PbMn15O16 (space group I-42m) by r2SCAN+U -> cell volume V 870.4 Å³, number of atoms in the cell 64
polar orthorhombic ZrO2 by PBE -> unit cell volume 139.3 Å³, number of atoms in the cell 12, volume per atom 11.61 Å³
Sn2LiNaF6 (space group R3) by r2SCAN (remark: doubtful) -> volume of the unit cell (hexagonal axes) 463.9 Å³, number of formula units Z 3, volume per atom 15.46 Å³
bcc Nb by HSE06 -> volume of the conventional unit cell (2 atoms) 35.82 Å³, volume per atom 17.91 Å³
ZrCs2H4F2 (space group I4/mmm) by r2SCAN+rVV10 -> unit-cell volume 393.5 Å³, number of atoms in the cell 18
SiSn (space group Pmm2) by GFN1-xTB (tight binding) -> volume of the unit cell 325.8 Å³, number of atoms in the cell 12
GaTi3Hf3Sb2 (space group P-62m) by r2SCAN -> volume of the unit cell (9 atoms) 175.0 Å³
B1 LuN by r2SCAN -> unit-cell volume (Z = 4) 106.3 Å³
TaRu2Si (space group P4/mmm) by SCAN+rVV10 -> unit-cell volume 54.80 Å³, number of formula units Z 1, volume per atom 13.70 Å³
CuWMoAl (space group F-43m) by PBE -> unit cell volume 238.3 Å³, number of formula units Z 4
BaNi4In2Si4 (space group I-42m) by PBE -> unit cell volume (22 atoms) 373.6 Å³
Pt6KB4 (space group P-3m1) by r2SCAN -> unit cell volume 172.5 Å³, number of formula units Z 1, volume per atom 15.68 Å³
AlB2-type TiB2 (space group P6/mmm) by PBE0 -> unit cell volume (3 atoms) 25.14 Å³
CdSn3O4 (space group Amm2) by LDA -> conventional cell volume (Z = 2) 262.0 Å³
V2Si (space group I4/mmm) by r2SCAN -> conventional cell volume 77.22 Å³, number of formula units Z 2
ThGaAl (space group P-6m2) by r2SCAN -> cell volume (Z = 1) 68.10 Å³
Cu2ZnSnS4 (space group Ama2) by r2SCAN -> volume of the conventional unit cell 639.4 Å³, number of atoms in the cell 32
HgCsI3 (space group C2/m) by r2SCAN+rVV10 -> unit-cell volume (Z = 4) 907.2 Å³
NiSc2P (space group Amm2) by r2SCAN-L -> unit cell volume (Z = 2) 133.4 Å³
Pb2CO3F2 (space group Pbcn) by r2SCAN -> unit cell volume (Z = 4) 459.8 Å³, volume per atom 14.37 Å³
AlGa2Li3O6 (space group C2/m) by LDA -> volume of the conventional unit cell (24 atoms) 199.1 Å³
rock-salt PbSe (space group Fm-3m) by LAK -> cell volume V (8 atoms) 253.2 Å³
LiCsS (space group P6_3/mmc) by r2SCAN -> cell volume 167.0 Å³, number of atoms in the cell 6
CdCuAl4O8 (space group F-43m) by SevenNet-0 (machine-learned potential) -> unit cell volume (Z = 4) 579.1 Å³